Simulation summary

## RbLiRuCl6 (P312)
r2SCAN+rVV10 results
valence band edge splitting ΔE_v between spin channels: 0.59 eV
energy separation between the spin-up and spin-down conduction band minima: 1.47 eV

## Na2CoPt2O6 (C2/m)
r2SCAN+U results
valence band edge splitting ΔE_v between spin channels: 0.14 eV
energy separation between the spin-up and spin-down conduction band minima: 0.00 eV

## CoSr2F6 (P21/c, #14)
r2SCAN+U results
valence band edge splitting ΔE_v between spin channels: 0.59 eV
energy separation between the spin-up and spin-down conduction band minima: 1.24 eV

## FeMg3Ca4Si8O24 (P1, #1)
r2SCAN+U results
valence band edge splitting ΔE_v between spin channels: 1.33 eV
energy separation between the spin-up and spin-down conduction band minima: 0.00 eV

## Cr(HSeO3)(SeO3)·2H2O (Pc)
r2SCAN+U+rVV10 results
valence band edge splitting ΔE_v between spin channels: 0.91 eV
energy separation between the spin-up and spin-down conduction band minima: 0.13 eV

## K2NpBr6 (P-31m)
r2SCAN+rVV10 results
valence band edge splitting ΔE_v between spin channels: 0.66 eV
energy separation between the spin-up and spin-down conduction band minima: 0.60 eV

## Cs8CmO6 (P-1, #2)
r2SCAN+rVV10 results
valence band edge splitting ΔE_v between spin channels: 0.71 eV
energy separation between the spin-up and spin-down conduction band minima: 0.45 eV

## TlCrAsO6 (C2)
DFT-r2SCAN results
valence band edge splitting ΔE_v between spin channels: 1.22 eV
energy separation between the spin-up and spin-down conduction band minima: 0.38 eV

## EuGd2BeO5 (P21/c)
DFT-r2SCAN results
valence band edge splitting ΔE_v between spin channels: 3.55 eV
energy separation between the spin-up and spin-down conduction band minima: 0.14 eV

## CrAg3F6 (R-3c, #167)
r2SCAN+U results
valence band edge splitting ΔE_v between spin channels: 0.23 eV
energy separation between the spin-up and spin-down conduction band minima: 0.05 eV